r2SCAN+rVV10 predicts that orthorhombic SrZrO₃(101) on top of hexagonal Ru(101̄0) (remark: it rests on a soft mode; an idealized interface; this method failed its lab check) has a relaxed-ion interfacial 1/C of 0.0 m²/F and an EOT increase with ions allowed to relax of 0.0 Å.